Formula, Space group, Method, Unit cell volume [Å³], Number of atoms in the cell
ordered InZrSe1.5S1.5, Pm, r2SCAN+SOC, 246.5, 10